Simulation summary

Compound  Symmetry  Functional  Result
monoclinic Sn2NiKO6  C2/m, #12  r²SCAN  conventional cell volume 635.2 Å³; number of formula units Z 4
cubic KBr  F-43m, #216  r2SCAN+D4  unit cell volume (Z = 4) 396.0 Å³
La2Pd12Si7  P-3  r²SCAN  volume of the conventional unit cell 339.4 Å³; number of formula units Z 1; volume per atom 16.16 Å³
RbGeP  R3m  r²SCAN  unit cell volume (hexagonal axes) 242.4 Å³; number of atoms in the cell 9